First-principles data

We ran vdW-DF3-opt1 on Cu3Hg2S3Te2 [R3m] and found that its volume of the unit cell (hexagonal axes) is 678.3 Å³, its number of formula units Z is 3 and its volume per atom is 22.61 Å³.

When HfSSe [C2/m] is calculated with r²SCAN+rVV10, the conventional cell volume is 286.8 Å³, the number of formula units Z is 4 and the volume per atom is 23.90 Å³.

When MoPt3 [P63/mmc] is calculated with r²SCAN, the unit cell volume (8 atoms) is 122.0 Å³.

We ran r²SCAN on Pd2SrRaO6 [P3m1] and found that its volume of the conventional unit cell is 150.6 Å³ and its number of atoms in the cell is 10.

When BiCdCaK2Sb [I2_12_12_1] is calculated with r²SCAN, the cell volume is 854.9 Å³ and the number of formula units Z is 4.

We ran PBEsol on BeLi2Ge [F-43m] and found that its unit-cell volume is 192.4 Å³, its number of atoms in the cell is 16 and its volume per atom is 12.02 Å³.

We ran rev-vdW-DF2 on SnPbS2 [P-1] and found that its unit cell volume is 407.6 Å³ and its number of atoms in the cell is 16.

We ran rVV10 on ordered Hf0.5Zr0.5Se0.5Te1.5 [P1] and found that its conventional cell volume (6 atoms) is 181.3 Å³.

When NiMo [P4/mmm] is calculated with PBE, the volume of the unit cell (2 atoms) is 26.42 Å³.

We ran PBEsol on Ca2Ta2O7 [P-1] and found that its unit cell volume (22 atoms) is 322.8 Å³ and its volume per atom is 14.67 Å³.

We ran mBEEF on AlGa2N3 [Imm2] and found that its cell volume is 131.9 Å³ and its number of atoms in the cell is 12.

We ran r²SCAN+D4 on TeSe2 [P3_1] and found that its volume of the unit cell is 270.2 Å³ and its number of atoms in the cell is 9.

When RuCa2Si2 [C2/m] is calculated with r²SCAN, the unit cell volume (20 atoms) is 415.2 Å³.

We ran r²SCAN on ordered Zr4Al0.5In0.5 [P4/m] and found that its volume of the conventional unit cell is 222.4 Å³ and its number of atoms in the cell is 10.

We ran PBEsol on MgCdZn2O4 [Pm] and found that its conventional cell volume is 107.7 Å³, its number of atoms in the cell is 8 and its volume per atom is 13.46 Å³.

When AlCuIr2 [P4mm] is calculated with MS-B86bl, the cell volume (Z = 1) is 52.60 Å³.

We ran r²SCAN on HoZnCH [P4/nmm] and found that its unit cell volume (Z = 2) is 92.64 Å³ and its volume per atom is 11.58 Å³.

When dhcp elemental iron [P6_3/mmc] is calculated with PBEsol (remark: doubtful), the cell volume V (4 atoms) is 39.99 Å³.

When Sc2Zr5Ir3 [P4/mbm] is calculated with r²SCAN, the unit cell volume is 421.2 Å³ and the number of formula units Z is 2.

When ZrAu2P2 [P-3m1] is calculated with PBEsol, the volume of the unit cell (Z = 1) is 89.12 Å³.

When MgCu2GeTe3S [Cm] is calculated with r²SCAN+rVV10, the volume of the unit cell is 408.2 Å³ and the number of formula units Z is 2.

When Ac2LaNa3Te6 [C2/m] is calculated with PET-OMat-S (machine-learned potential), the unit cell volume (24 atoms) is 880.9 Å³.

When InSi2 [R-3m] is calculated with HSE06, the unit cell volume (hexagonal axes, Z = 3) is 191.2 Å³ and the volume per atom is 21.24 Å³.

We ran r²SCAN on copper antimony ditelluride (CuSbTe2) [R-3m] and found that its unit cell volume (hexagonal axes, 12 atoms) is 427.3 Å³.